Simulation summary

When Cu1 I1 Te2 [P2₁/c, no. 14] is calculated with r²SCAN, the high-frequency dielectric constant ε_∞ (r2SCAN) is 10.26.
When Co1 Ga2 Na2 O6 [C2/m, no. 12] is calculated with r²SCAN+U, the largest sphere-integrated spin magnetic moment is 1.07 Bohr magnetons.
We ran r²SCAN on TiB on c-BN(001) and found that its interfacial energy per unit area (γ_int) is 3.51 J m⁻².
We ran r²SCAN+rVV10 on Br2 F1 Sn1 Tl1 [P2₁/m, no. 11] and found that its volume per atom is 27.4 Å^3/atom.
When Co1 Se3 Y4 [P2/c, no. 13] is calculated with r²SCAN, the magnetization M is 0.00 μ_B/atom.
We ran r²SCAN+rVV10 on C18H6Mg3O12 [R-3] and found that its shear modulus is 24.5 GPa, its Young's modulus is 66.5 GPa, its Poisson coefficient is 0.35, its D_calc is 2.18 g/cm3, its bulk modulus is 63.5 GPa and its universal anisotropy index A^U is 7.7.
When In5 Pd6 Sn1 [Cmmm, no. 65] is calculated with r²SCAN, the 5s orbital population per Sn atom (occupied states) is 1.3, the occupied Sn 5s band center relative to the Fermi level is -7.97 eV, the 5p orbital population per Sn atom (occupied states) is 2.6 and the occupied Sn 5p band center relative to the Fermi level is -4.05 eV.
When Ag1 Mn1 O8 P2 [P2₁/c, no. 14] is calculated with Slack's formula on r²SCAN+U's elastic constants, the lattice thermal conductivity estimated with the Slack equation at 300 K is 3.6 W/m-K.
When Cl4 Cs2 In1 Tl1 [P2/m, no. 10] is calculated with r²SCAN+rVV10 shifted to the HSE06 gap, the long-wavelength refractive index is 1.83, the ε_∞ is 3.33, the n at 589 nm is 1.88, the long-wavelength birefringence is 0.013, the Δn(589 nm) is 0.011 and the Abbe's number is 22.
We ran Boltzmann equation in r²SCAN+U on Cu7 La1 O12 [Im3̄, no. 204] and found that its average phonon linewidth-to-frequency ratio at 300 K from the Boltzmann transport equation with r2SCAN+U is 0.86 %.
We ran r²SCAN on VMoP [Pnma] and found that its real part of the dielectric function at 633 nm is -5.6 and its ε″(633 nm) is 32.
We ran r²SCAN on Ga1 Mo2 Ti3 [Cmmm, no. 65] and found that its lightness in the CIE L*a*b* color space is 81, its CIE a* is 0.00, its colour coordinate b* is 5 and its colour coordinate C* (CIELAB) is 5.
When C₄H₁₂AgNS₅ [Cc, no. 9] is calculated with r²SCAN+rVV10, the principal EFG component V_zz at the Ag site is 6.99 ×10²¹ V/m², the quadrupole asymmetry parameter for silver is 0.20, the principal EFG component V_zz at the N site is -0.23 ×10²¹ V/m², the quadrupole asymmetry parameter for nitrogen is 0.78, the size of the N NMR quadrupolar coupling C_Q is 0.112 MHz and the highest nuclear quadrupole resonance frequency of nitrogen is 0.105 MHz.
We ran r²SCAN on the (11̄0) Ag3 Au1 F12 surface [P1̄, no. 2] (outermost layer F, subsurface F and F) and found that its directionally averaged tensile surface stress is 0.6 N/m.
When a film of orthorhombic CdP₂(100) on cubic GaAs(110) is calculated with r²SCAN+rVV10, the interfacial work of separation is 0.904 J m⁻², the minimum interfacial distance is 2.43 angstrom and the potential step due to the interface dipole is -0.609 eV.
We ran r²SCAN+rVV10 on C₁₄H₁₄MnN₁₀ [P2₁/c, no. 14] and found that its 1s orbital population per H atom (occupied states) is 0.6 and its occupied H 1s band centre relative to the VBM is -6.57 eV.
We ran r²SCAN on Li1 N4 Re1 Zn2 [Pmn2₁, no. 31] and found that its size of the Zn NMR quadrupolar coupling C_Q is 2.25 MHz, its highest nuclear quadrupole resonance frequency of zinc is 0.601 MHz, its principal EFG component V_zz at the Re site is -8.70 ×10²¹ V/m², its quadrupole asymmetry parameter for rhenium is 0.40, its size of the Re NMR quadrupolar coupling C_Q is 408 MHz and its highest nuclear quadrupole resonance frequency of rhenium is 119 MHz.
When Au1 In2 Sb1 Te2 [I4̄m2, no. 119] (fixed AgIn₂SbTe₂ cell) is calculated with PBEsol (remark: without LO-TO splitting), the highest optical phonon frequency at Γ is 172 cm-1.
When B4 H16 Li1 Y1 [P4̄2m, no. 111] is calculated with r²SCAN+rVV10, the band-gap shift per unit pressure is -131 meV/GPa, the calculated band gap volume deformation potential is 1.47 eV, the calculated direct band gap deformation potential ∂E_g,dir/∂ln V is 1.51 eV and the bulk modulus is 11.2 GPa.
We ran r²SCAN + SOC on Ag1 Au1 F6 [R3̄, no. 148] (remark: The undoped crystal's own electrons and holes change the coefficient by 10 μV/K or more up to 10¹⁸ per cm³ at 600 K and up to 10¹⁹ at 900 K, and the second set's often at heavier doping and lower temperature too. Those values hang on the gap, and on giving electrons and holes the same relaxation time. r2SCAN usually makes a gap too narrow. HSE06 gives these bands a gap of 1.39 eV) and found that its electrical conductivity per relaxation time σ/τ of the undoped material at 600 K is 0.017 ×10¹⁸ per Ω m s and its electrical conductivity per relaxation time σ/τ of the undoped material at 900 K is 0.37 ×10¹⁸ per Ω m s.
We ran r²SCAN on Ag1 Ce3 S7 Si1 [P6₃, no. 173] and found that its shortest Si–S distance is 2.11 angstrom, its shortest Ag–S distance is 2.44 angstrom and its shortest Ce–S distance is 2.90 angstrom.
When F3 O4 P1 Sn3 [R3, no. 146] is calculated with r²SCAN (remark: signs depend on the cell's orientation), the d11 (SHG) is -1.23 pm/V, the d22 (SHG) is 0.59 pm/V, the d33 (SHG) is -0.55 pm/V and the d31 (SHG) is 0.30 pm/V.
When SrBiAuSe3 [P21/m] is calculated with r²SCAN+rVV10, the principal EFG component V_zz at the Sr site is -1.01 ×10²¹ V/m², the quadrupole asymmetry parameter for strontium is 0.24, the size of the Sr NMR quadrupolar coupling C_Q is 7.46 MHz, the highest nuclear quadrupole resonance frequency of strontium is 1.24 MHz, the principal EFG component V_zz at the Bi site is -13.8 ×10²¹ V/m² and the quadrupole asymmetry parameter for bismuth is 0.38.
We ran r²SCAN on Ba1 K2 O7 Ta2 [I4/mmm, no. 139] (P = 8 GPa) and found that its lowest zone-centre optic mode frequency (negative when imaginary) is 73.94 cm-1.
We ran r²SCAN+rVV10 with HSE06 band edges on 1L-arsenene in contact with Ru(101̄1) (remark: the sheet didn't stay whole; this method failed a lab check: a barrier's change between two contacts, against spectra) and found that its electron barrier height is 0.973 eV and its hole barrier height is 1.13 eV.
We ran r²SCAN on Ir3 La2 Rh1 Sn4 [P4̄m2, no. 115] and found that its shortest Ir–Sn distance is 2.60 angstrom, its shortest Rh–Sn distance is 2.64 angstrom and its shortest La–Ir distance is 3.42 angstrom.
We ran r²SCAN on Co1 Hf1 Pt1 Rh1 [Pmmm, no. 47] and found that its principal EFG component V_zz at the Co site is 3.62 ×10²¹ V/m² and its quadrupole asymmetry parameter for cobalt is 0.29.
When Ca1 Se4 Sm2 [I4̄2d, no. 122] is calculated with HSEsol, the volume per atom is 23.8 Å^3/atom.
We ran r²SCAN on O9 Ru2 Sr3 Zn1 [P2₁/c, no. 14] and found that its energy above the convex hull is 0.0 meV/atom, its cohesion energy is 5.14 eV/atom and its D_calc is 6.11 g/cm3.
We ran r²SCAN + SOC on Cu10 S13 Sb4 Zn2 [I4̄2m, no. 121] and found that its spin-splitting energy ΔE (VB) is 0.00 meV and its SOC-induced conduction-band spin splitting is 2 meV.
We ran r²SCAN on the (101̄) Ir1 Si4 Zr4 surface [C2/m, no. 12] and found that its E_surf is 1.98 J m⁻².
When In2 S1 [R3̄m, no. 166] is calculated with optB86b-vdW, the density of states within about 0.4 eV of the Fermi energy is 0.331 states/eV per atom.